DFT results

With r2SCAN+SOC, we obtain for SrTiSb in #139 a cell volume of 332.2 Å³ and a number of formula units Z of 4.